formula & symmetry & theory & remark & result \\
\hline
tetragonal LaMnFeSi$_{2}$ & I-4m2 & HSE03 & - & unit-cell volume (Z = 2) 186.6 Å³ \\
rhombohedral Ba$_{4}$MgS$_{5}$ & R-3m & PET-OMAD-S+D3(BJ) (machine-learned potential) & - & unit-cell volume (hexagonal axes) 826.2 Å³; number of atoms in the cell 30 \\
trigonal TaVC & P3m1 & DFT-r2SCAN & - & unit-cell volume (Z = 1) 37.08 Å³ \\
cubic CsRbScTlCl$_{6}$ & F-43m & PET-MAD-S 1.6 (machine-learned potential) & - & unit-cell volume (40 atoms) 1341 Å³ \\
monoclinic PrErS$_{3}$ & P2$_{1}$/m & DFT-r2SCAN & - & unit-cell volume 926.4 Å³; number of atoms in the cell 40; volume per atom 23.16 Å³ \\
InGa3AsSb3 & Pmm2 & DFT-r2SCAN & - & unit-cell volume 230.1 Å³; number of atoms in the cell 8; volume per atom 28.77 Å³ \\
CsKNH5 & Cm & DFT-r2SCAN & - & unit-cell volume 289.3 Å³; number of atoms in the cell 16; volume per atom 18.08 Å³ \\
MgCd2TeSe2 & Cmc21 & r2SCAN+rVV10 & - & unit-cell volume (Z = 4) 713.0 Å³; volume per atom 29.71 Å³ \\
orthorhombic TbReCo & Cmcm & DFT-r2SCAN & - & unit-cell volume (24 atoms) 414.2 Å³; volume per atom 17.26 Å³ \\
orthorhombic CrMoO$_{6}$ & Pmm2 & SevenNet-l3i5 (machine-learned potential) & doubtful: it relaxed to a cell whose proportions differ from the given one's by over 8% & unit-cell volume (Z = 1) 126.6 Å³ \\
monoclinic Sr$_{2}$LuWO$_{6}$ & C2/m & optB88-vdW & - & unit-cell volume 276.4 Å³; number of atoms in the cell 20 \\
Cd2ZnWO6 & P21/c & PET-MAD-S 1.6+D3(BJ) (machine-learned potential) & - & unit-cell volume (Z = 2) 226.3 Å³ \\
tetragonal Hf$_{8}$Cu$_{5}$Pb$_{2}$ & P4$_{2}$/mnm & DFT-r2SCAN & - & unit-cell volume 571.5 Å³; number of formula units Z 2 \\
monoclinic HfNb$_{2}$Mo$_{8}$ & C2/m & DFT-r2SCAN & - & unit-cell volume 361.2 Å³; number of formula units Z 2 \\
monoclinic Rb$_{2}$Cr$_{4}$O$_{13}$ & P2$_{1}$/c & DFT-r2SCAN & - & unit-cell volume (Z = 4) 1287 Å³; volume per atom 16.94 Å³ \\
trigonal TiS$_{2}$ (titanium disulphide) & P-3m1 & PBE+D3(BJ) & - & unit-cell volume (Z = 1) 53.77 Å³; volume per atom 17.92 Å³ \\